First-principles data

* moganite (SiO2) (space group C2/c), interstitial Si: DD-RSH-CAM transition level (2+/4+) above Ev 3.48 eV, transition level (2+/4+) below Ec 7.40 eV, transition level (0/2+) above Ev 6.14 eV, transition level (0/2+) below Ec 4.74 eV, acceptor level (−/0) above Ev 7.64 eV, acceptor level (−/0) below Ec 3.24 eV
* AlB3N2As2 (space group Pmm2): HSE06+D3 calculated Eg^dir 0.449 eV
* trigonal Zn2MgS2Te (space group P3m1): PET-OMat-S (machine-learned potential) average volume per atom 24.2 Å³ per atom
* trigonal GaFeMn (space group P3m1): r2SCAN site magnetic moment (max.) 3.48 μ_B, spontaneous magnetization 1.75 T, Fermi-level spin polarization magnitude 53 %, lowest energy among non-FM spin configurations, referenced to FM 40 meV per magnetic atom
* rhombohedral Sc2GeS (space group R-3m): r2SCAN formation energy from the elements -1.53 eV atom⁻¹
* cubic ordered Cd0.25Zn0.75S (space group P-43m), Zn vacancy: r²SCAN with HSE06 band edges ZPL energy for electron capture by the -1 charge state 1.72 eV, reorganisation energy λ for electron capture by a centre of charge -1 0.45 eV, mean phonon energy Eph for capture of an electron by the -1 charge state 23 meV, lower-bound Huang-Rhys factor for capture of an electron by the defect with charge -1 19.9, classical NMP barrier (e⁻ capture, initial charge state -1) 0.91 eV, Eem (radiative e⁻ capture, initial charge -1) 1.28 eV
* tetragonal Ru2CoTa (space group P4/mmm): r2SCAN (remark: With all its spins parallel, the crystal lies 26 meV per spin above this order in r2SCAN, which is far less than in the model. So its spins don't follow the model, and none of these values can be relied on) spin wave (SW) bandwidth WSW 239 meV
* rutile VO2, up-down-up-down spin configuration: PBEsol (remark: doubtful) max. atomic spin moment ms 0.000 μ_B
* monoclinic CaSe3 (space group Pc): HSE06 electron band mass 0.31 mₑ
* tetragonal TiRhSr3O7 (space group I4mm): r2SCAN minimum rhodium–oxygen bond distance d_min 1.95 Å, minimum titanium–oxygen bond distance d_min 1.95 Å, minimum strontium–oxygen bond distance d_min 2.43 Å
* triclinic ordered Hf0.25Zr0.75O2 (space group P1), Al at the Zr position, site 1a: 0.53 1.0 0.5: r²SCAN with HSE06 band edges transition level (−/+) above Ev 1.23 eV, transition level (−/+) below Ec 4.31 eV
* orthorhombic Zn7Ag2 (space group Cmcm): r2SCAN unscreened plasma energy of the conduction electrons 7.30 eV, minimum Drude plasma frequency over polarization directions 6.62 eV, energy of the lowest plasmon mode 11.19 eV, plasmonic quality factor −ε1/ε2 at 633 nm 0.30, total solar absorptance of an opaque surface 26 %, luminous transmittance T_lum for a 10 nm thin film 12 %